Within r²SCAN+D3, cotunnite-type PbBr2 [Pnma] is found to have a cell volume of 366.2 Å³ and a number of atoms in the cell of 12.
orthorhombic Mn₄BaGeSe₃ [Amm2, no. 38] was studied in r²SCAN, where its unit-cell volume (Z = 2) equals 513.9 Å³ and its volume per atom equals 28.55 Å³.
Within EAM (force field), orthorhombic ordered W₀.₆Mo₀.₄ [Fmmm, no. 69] is found to have a unit cell volume of 316.9 Å³ and a number of atoms in the cell of 20.
trigonal PaO₂Cl [P3̄m1, no. 164] was studied in r²SCAN+rVV10, where its conventional cell volume equals 141.6 Å³ and its number of atoms in the cell equals 8.
tetragonal HfCs₂ClBr₅ [I4mm, no. 107] was studied in r²SCAN+rVV10, where its unit-cell volume equals 613.7 Å³ and its number of formula units Z equals 2.
orthorhombic InTi₃C [Cmmm, no. 65] was studied in LDA, where its unit cell volume (20 atoms) equals 298.9 Å³.
Within MS-PBEl, tetragonal PbTe₃ [P4/mmm, no. 123] is found to have a conventional cell volume of 132.2 Å³ and a number of formula units Z of 1.
Within r²SCAN, trigonal Hg₆SSeTe₄ [P3m1, no. 156] is found to have a unit-cell volume of 394.6 Å³, a number of atoms in the cell of 12 and a volume per atom of 32.88 Å³.
triclinic C₂₈H₂₈CoN₂O₆ [P1̄, no. 2] was studied in r²SCAN+rVV10, where its unit cell volume equals 573.3 Å³ and its number of formula units Z equals 1.
tetragonal ZnMgBaSi₂ [I4̄m2, no. 119] was studied in r²SCAN, where its unit cell volume equals 220.5 Å³, its number of formula units Z equals 2 and its volume per atom equals 22.05 Å³.
Within r²SCAN, hexagonal Be₂W₂C₃ [P6₃/mmc, no. 194] is found to have a unit cell volume (Z = 2) of 122.2 Å³ and a volume per atom of 8.730 Å³.
Al4P3As [R3m] was studied in PET-OMAD-S (machine-learned potential), where its cell volume (hexagonal axes) equals 505.0 Å³ and its number of atoms in the cell equals 24.
orthorhombic Cd₃Ti₅ [Cmmm, no. 65] was studied in rMS-RPBEl, where its volume of the unit cell equals 292.4 Å³, its number of atoms in the cell equals 16 and its volume per atom equals 18.27 Å³.
Sc3Au2Zn2In2 [Cm] was studied in HSE, where its volume of the unit cell (18 atoms) equals 352.3 Å³ and its volume per atom equals 19.57 Å³.
orthorhombic MgK₂Cl₃F [Immm, no. 71] was studied in r²SCAN, where its conventional cell volume equals 321.6 Å³ and its number of formula units Z equals 2.
orthorhombic Ga₅Ru₆Mg [Immm, no. 71] was studied in r²SCAN, where its unit cell volume equals 329.8 Å³ and its number of formula units Z equals 2.